r²SCAN run on Ag6AuF12 [P-1] finished: single-crystal elastic constant C45 = 2.1 GPa, single-crystal elastic constant C46 = 1.5 GPa, single-crystal elastic constant C56 = 5.2 GPa
r²SCAN run on Au9Zn4 [I4/m] finished: mean Bader effective charge Q_B of Au = -0.30 e, mean Bader effective charge Q_B of Zn = 0.68 e